Calculated properties

- Cd2ZnSb2 in P3m1, in the unit cell of Mg2ZnSb2: PBEsol average nearest-neighbor distance ⟨dNN⟩ 2.844 angstrom, average Cd-site bond length (first coordination sphere) 2.948 angstrom
- Ca6Mg2Ir in Fm-3m: r²SCAN unscreened free-carrier plasma energy ħω_p 3.39 eV, position of the lowest plasmon resonance 9.64 eV, −Re(ε)/Im(ε) at a wavelength of 633 nm 1.5, solar energy absorption of an opaque layer 29 %, T_lum (film thickness 10 nm) 56 %, interband ε2 averaged over 800–2500 nm 32
- CdSnSbP in Cc, carbon dopant on a phosphorus site, optimal growth conditions for forming the defect: r²SCAN+rVV10 with HSE06 band edges formation energy at the VBM for charge state 0 2.98 eV, formation energy at the VBM for charge state -1 2.99 eV
- YAl2N3 in Cmc2_1: r²SCAN refractive index for light polarized along the a axis 2.265, refractive index for light polarized along the b axis 2.237, index of refraction for c-polarized light 2.241